DFT results

compound & symmetry & functional & remark & result \\
\hline
LaScN₂ & P3m1 & r2SCAN & - & unit cell volume 177.5 Å³; number of formula units Z 3 \\
SrAuZn₃ & I4mm & PET-OMAD-S (machine-learned potential) & - & unit cell volume (10 atoms) 200.7 Å³ \\
Na₂CuAs & Cmcm & r2SCAN & - & unit cell volume 331.5 Å³; number of formula units Z 4 \\
Fe3Pt2Pd5 & P4/mmm & PET-OMat-S (machine-learned potential) & - & unit cell volume 142.4 Å³; number of formula units Z 1; volume per atom 14.24 Å³ \\
Si3C & P-4m2 & PBE & - & unit cell volume 59.44 Å³; number of formula units Z 1; volume per atom 14.86 Å³ \\
K₂LaInI₆ & R3 & r2SCAN+rVV10 & - & unit cell volume (hexagonal axes, Z = 3) 1417 Å³ \\
HfTiOS & P-3m1 & r2SCAN & - & unit cell volume 106.1 Å³; number of formula units Z 2 \\
Cs₂BiNb₅O₁₅ & P4bm & HSE06 & - & unit cell volume 663.8 Å³; number of formula units Z 2 \\
ZnGaNO & Pmc2₁ & PBEsol & - & unit cell volume 93.22 Å³; number of formula units Z 2 \\
InN & - & r2SCAN & - & unit cell volume (4 atoms) 62.56 Å³ \\
TiPdS₂ & P-6m2 & r2SCAN & - & unit cell volume 71.87 Å³; number of formula units Z 1; volume per atom 17.97 Å³ \\
B1 NaBr & - & r2SCAN+D3(BJ) & - & unit cell volume (Z = 4) 204.7 Å³ \\
Ti2SSe3 & P3m1 & GFN1-xTB (tight binding) & doubtful: it relaxed to a cell whose proportions differ from the given one's by over 8% & unit cell volume 112.3 Å³; number of atoms in the cell 6; volume per atom 18.71 Å³ \\
Ac₂AlMoO₆ & Fm-3m & r2SCAN & - & unit cell volume 502.8 Å³; number of atoms in the cell 40 \\
NaAg₃HfSe₄ & P-43m & PET-OMAD-S (machine-learned potential) & - & unit cell volume 241.9 Å³; number of atoms in the cell 9 \\
CoNiCu6 & P4/mmm & PET-OMat-S (machine-learned potential) & - & unit cell volume 92.45 Å³; number of atoms in the cell 8; volume per atom 11.56 Å³ \\
CoAl & P3m1 & EAM (force field) & doubtful: it relaxed to a cell whose proportions differ from the given one's by over 8% & unit cell volume (Z = 2) 54.61 Å³ \\
Ac2MgGeO6 & R-3 & HSE06 & - & unit cell volume (hexagonal axes, 30 atoms) 365.4 Å³; volume per atom 12.18 Å³ \\
Ca₂P & R-3m & PBE+D3(BJ) & - & unit cell volume (hexagonal axes) 294.9 Å³; number of atoms in the cell 9; volume per atom 32.77 Å³ \\
DyNi₃Al₉ & R32 & r2SCAN & - & unit cell volume (hexagonal axes, Z = 6) 1234 Å³ \\
AuTe₂Cl & Cm & PBEsol & - & unit cell volume 222.0 Å³; number of atoms in the cell 8; volume per atom 27.75 Å³ \\
CsI4 & P21/c & PBEsol & - & unit cell volume (Z = 4) 907.1 Å³ \\
Ti₄TaSiGe₆ & P2 & LAK & - & unit cell volume (12 atoms) 195.9 Å³ \\
Cu & - & PBEsol & - & unit cell volume 45.26 Å³; number of atoms in the cell 4 \\
La₂Ni₃PdAs₄ & C222 & HISS+SOC & - & unit cell volume (20 atoms) 347.2 Å³ \\
Cu2Al2TeS3 & C2 & r2SCAN+rVV10 & - & unit cell volume 322.2 Å³; number of formula units Z 2; volume per atom 20.14 Å³ \\
SrTi₂SnO₆ & P4/mmm & PBEsol & - & unit cell volume 118.6 Å³; number of atoms in the cell 10 \\
SbGa₄P₃As₂ & R3m & PET-OMat-S (machine-learned potential) & - & unit cell volume (hexagonal axes) 718.7 Å³; number of formula units Z 3 \\
Th3N4 & I-43d & HSE06 & - & unit cell volume (28 atoms) 439.6 Å³; volume per atom 15.70 Å³ \\
Al2CS & I-42d & LDA & - & unit cell volume (16 atoms) 239.7 Å³ \\
AlB₂As₃ & Fmm2 & rev-vdW-DF2 & - & unit cell volume 516.2 Å³; number of formula units Z 4 \\
Na2Tl2SiSe4 & P21 & r2SCAN+rVV10 & - & unit cell volume (Z = 2) 494.1 Å³ \\